Cs<sub>2</sub>FeNiF<sub>6</sub> (No. 160) by PBE+U => volume of the unit cell (hexagonal axes, Z = 6) 1018 Å³, volume per atom 16.96 Å³
LuCdSn<sub>2</sub> (No. 129) by PET-OMAD-S (machine-learned potential) => volume of the unit cell 187.2 Å³, number of formula units Z 2, volume per atom 23.40 Å³
Sn<sub>2</sub>CGe (No. 156) by DFT (LDA) => volume of the unit cell (Z = 1) 86.78 Å³
β-nickel hydride by DFT-PBEsol => volume of the unit cell 49.45 Å³, number of formula units Z 4, volume per atom 6.181 Å³
Sr4CaO5 (I4/m) by r2SCAN+D3(BJ) => volume of the unit cell (20 atoms) 326.1 Å³
GaAl<sub>4</sub>N<sub>5</sub> (No. 156) by DFT-r2SCAN => volume of the unit cell (20 atoms) 212.0 Å³, volume per atom 10.60 Å³
Zn<sub>2</sub>BiVO<sub>6</sub> (No. 2) by PBE+U => volume of the unit cell 273.2 Å³, number of formula units Z 2
InZr<sub>2</sub>SbO<sub>8</sub> (No. 12) by DFT-r2SCAN => volume of the unit cell 301.4 Å³, number of formula units Z 2
LaFeIrSi<sub>2</sub> (No. 5) by PET-OMat-S (machine-learned potential) => volume of the unit cell (30 atoms) 512.6 Å³, volume per atom 17.09 Å³
Na<sub>2</sub>CeNpTe<sub>4</sub> (No. 10) by r2SCAN+rVV10 => volume of the unit cell (Z = 1) 264.9 Å³, volume per atom 33.11 Å³
Li4B3C (P-3m1) by r2SCAN+rVV10 => volume of the unit cell (Z = 1) 79.68 Å³, volume per atom 9.960 Å³
Ba<sub>5</sub>SnS<sub>6</sub> (No. 12) by r2SCAN+rVV10 => volume of the unit cell 751.0 Å³, number of formula units Z 2